Task: estimate the r²SCAN result for Ca replacing Hf neighboring Ca replacing Hf in monoclinic hafnium oxide (P2_1/c).
Answer: E_rel (lowest found at r = 4.54 Å, q = -4, zero at the nearest pair) -0.24 eV